| compound | space group | system | theory | remark | result |
|---|---|---|---|---|---|
| monoclinic Co$_2$GePt$_2$Si$_3$ | Pm | applied [001]–[010] shear of +1.8% | DFT-r2SCAN | - | average nearest-neighbor distance 2.319 Å; shortest Si–neighbor distance in the first coordination shell 2.260 Å; maximum first-shell Si–neighbour separation r$_{max}$ 2.788 Å |
| monoclinic AgInMgTe$_3$ | Cm | at the lattice parameters of MgAgGaTe$_3$ | DFT-HSE06 | - | average nearest-neighbor distance 2.723 Å; avg. NN distance at the In site (4 neighbors) 2.767 Å |
| cubic AlCo$_7$ | Fm-3m | +1.6% biaxial strain in (001), no Poisson relaxation | DFT-r2SCAN | - | average nearest-neighbor distance 2.524 Å; shortest Co–neighbor distance in the first coordination shell 2.524 Å; maximum first-shell Co–neighbour separation r$_{max}$ 2.544 Å |
| orthorhombic Hg$_2$Te$_3$Zn | Immm | at the lattice parameters of Cd$_2$ZnTe$_3$ | DFT-r2SCAN | - | average nearest-neighbor distance 2.932 Å; avg. NN distance at the Hg site (6 neighbors) 3.027 Å |
| (11-20) hexagonal AsC$_2$SnTa$_4$ surface | P-6m2 | 6.5 Å thick film | DFT-r2SCAN | - | average nearest-neighbor distance 2.289 Å; slab thickness between the outermost nuclei 5.735 Å; shortest interatomic distance d$_{min}$ 2.099 Å |
| trigonal Al$_3$AsNP | P3m1 | +2% [1-100] uniaxial strain, lateral dimensions fixed | DFT-r2SCAN | - | average nearest-neighbor distance 2.155 Å; shortest N–neighbor distance in the first coordination shell 1.889 Å; maximum first-shell N–neighbour separation r$_{max}$ 1.890 Å |
| Ti3Co | P63/mmc | on the lattice of Ti3Ga | DFT-r2SCAN | - | average nearest-neighbor distance 2.709 Å; avg. NN distance at the Co site (12 neighbors) 2.813 Å |
| Au2AgPdIn2 | C2 | - | DFT-PBEsol | doubtful: the cells may differ in a second way, such as a distortion that only some of them made, so their differences needn't come from the stated change | average nearest-neighbor distance 2.881 Å; lattice constant a 8.849 Å; cell parameter along the b axis 5.043 Å; cell parameter along the c axis 5.583 Å; angle between the a and c axes of the conventional cell 121.4 deg |
| tetragonal CoRuY$_4$ | I422 | at the lattice parameters of Sc$_4$RuCo | DFT-r2SCAN | - | average nearest-neighbor distance 2.739 Å; avg. NN distance at the Y site (4 neighbors) 2.739 Å |
| (10-10) hexagonal Ni$_3$Ta$_2$Zn surface | P6$_3$/mmc | 4.2 Å thick film | DFT-r2SCAN | - | average nearest-neighbor distance 2.410 Å; slab thickness between the outermost nuclei 2.898 Å; shortest interatomic distance d$_{min}$ 2.310 Å |
| tetragonal C$_4$Hf$_3$V | I4/mmm | at the lattice parameters of Hf$_3$TaC$_4$ | DFT-r2SCAN | - | average nearest-neighbor distance 2.276 Å; avg. NN distance at the V site (6 neighbors) 2.280 Å |
| rhombohedral CoPd$_2$PtS$_6$ | R-3 | at the lattice parameters of CoPd$_2$PtSe$_6$ | DFT-r2SCAN | - | average nearest-neighbor distance 2.418 Å; avg. NN distance at the S site (4 neighbors) 2.475 Å |